HSE06@PBE run on monoclinic ordered In₀.₅Ga₀.₅AlO₃ in Cm, (010) biaxial strain, ε = +3% finished: calculated band gap = 4.07 eV
r2SCAN run on Ti3B2N2 in R-3m finished: formation energy = -1.55 eV per atom
LDA run on rhombohedral ordered InSe₀.₅S₀.₅ in R3m finished: lowest optical phonon at the zone centre (negative if imaginary) = 42.93 cm⁻¹
PBE run on CsTaF6 in Fm-3m finished: density = 2.89 g/cm³, energy above competing phases = 2 meV/atom, cohesive energy = 5.27 eV/atom
PBEsol run on tetragonal ordered CdS₀.₅Te₀.₅ in P4̄m2 finished: bulk modulus = 50 GPa
HSE06 run on monoclinic CaCdSb₂ in P2₁/m finished: calculated band gap = 0.00 eV
LDA run on hexagonal MgRh₆P₄ in P6̄m2 finished: depth of absorption at 30.4 nm by TDDFT = 16.7 nm, depth of absorption at 58.4 nm by TDDFT = 7.3 nm, reflectance at 30.4 nm by TDDFT = 1.09 %, reflectance at 58.4 nm by TDDFT = 21.3 %
r2SCAN+rVV10 run on K2NaOI in Cmcm finished: formation energy = -1.38 eV per atom